Calculated properties

compound	space group	system	functional	remark	result
tetragonal AlOs5Ti4	No. 123	(001) slab	r²SCAN	-	surface energy 2.96 J/m2
orthorhombic CaGeSe2	No. 31	-	HSE06	-	theoretical band gap 1.41 eV
monoclinic C8H12HgN2S2	No. 15	-	r2SCAN+rVV10 shifted to the HSE06 gap	-	refractive index at long wavelengths 1.99; electronic permittivity 3.95; refractive index at 589 nm 2.10; birefringence at long wavelengths 0.257; birefringence at 589 nm 0.395; Abbe number 9.7
monoclinic NpAc2LiS6	No. 14	237Np Mössbauer effect	r²SCAN	-	isomer shift against NpAl2 (Np) -22 mm/s
Ca2MnIr3Ga4	P-4m2	193Ir Mössbauer spectrum	r²SCAN	-	mean isomer shift against Ir metal 0.91 mm/s
triclinic MgCu2Si4O12	No. 2	-	r²SCAN	-	mean Bader basin volume (Cu) 9.0 Å³; mean Bader basin volume (Mg) 4.7 Å³; mean Bader basin volume (Si) 2.7 Å³; mean Bader basin volume (O) 14.5 Å³
KGaOTe	Pmm2	-	LAK	doubtful: it includes the strain energy of another functional's geometry	formation energy -1.16 eV/atom
monoclinic AlGaIrCa	No. 12	(001) slab, slab thickness = 7.1 Å	vdW-DF-cx	-	work function 3.74 eV
tetragonal Ga8Mn4Sc	No. 139	-	r²SCAN	-	mean Bader basin volume (Sc) 12.3 Å³; mean Bader basin volume (Mn) 12.7 Å³; mean Bader basin volume (Ga) 16.7 Å³
trigonal RuZrCaO6	No. 163	-	r²SCAN	-	vibrational free energy (50 K) 63 meV/atom; vibrational free energy (100 K) 61 meV/atom; vibrational free energy (200 K) 50 meV/atom; vibrational free energy (298 K) 33 meV/atom; vibrational free energy (600 K) -59 meV/atom; vibrational free energy (1000 K) -235 meV/atom
monoclinic V3KO8	No. 11	conduction electrons	r2SCAN+SOC	-	Seebeck coefficient at 900 K (doping 1e+18 per cm³) -743 μV/K; Seebeck coefficient at 900 K (doping 1e+19 per cm³) -545 μV/K; Seebeck coefficient at 900 K (doping 1e+20 per cm³) -346 μV/K; Seebeck coefficient at 900 K (doping 1e+21 per cm³) -148 μV/K
rhombohedral ScO	No. 166	(11-20) slab, slab thickness = 8.2 Å	r²SCAN	-	theoretical band gap 0.00 eV
monoclinic MnSbTe4	No. 12	-	r2SCAN+rVV10	-	field gradient Vzz (Mn) -0.44 ×10²¹ V/m²; field gradient's asymmetry (Mn) 0.59; quadrupole coupling size (Mn) 3.49 MHz; highest NQR line (Mn) 0.989 MHz; field gradient Vzz (Sb) -3.82 ×10²¹ V/m²; field gradient's asymmetry (Sb) 0.67
FeCo4Pd	P6/mmm	-	PET-OMat-S (machine-learned potential)	without LO-TO splitting	highest zone-center phonon frequency 282 cm-1
cubic Sn2Zr6C	No. 225	-	r²SCAN	-	electrons per atom (filled shells, Zr 4d) 3.1; band centre from the Fermi level (filled shells, Zr 4d) -1.80 eV; electrons per atom (filled shells, Sn 5s) 1.3; band centre from the Fermi level (filled shells, Sn 5s) -8.09 eV; electrons per atom (filled shells, Sn 5p) 3.1; band centre from the Fermi level (filled shells, Sn 5p) -2.91 eV
Ti4O5	I4/m	neutral O vacancy, site 8h at 0.19 0.59 0, O-rich	r2SCAN+U	-	change of net moment 0.0 μB